Computed values

Formula & Symmetry & Theory & Lowest optical phonon frequency at Γ (imaginary shown as negative) [cm^-1] \\
\hline
Ag2Ga2SSe3 & #5 & LDA & 35.58 \\